First-principles data

HSE predicts that F3 Mn1 (C2/c) has a total spin moment per formula unit of 4.0 μB.
GGA-PBEsol gives MgV3Fe8 (R3m) (remark: doubtful; another spin order may be lower) a magnetic moment of 7.59 μB/formula unit.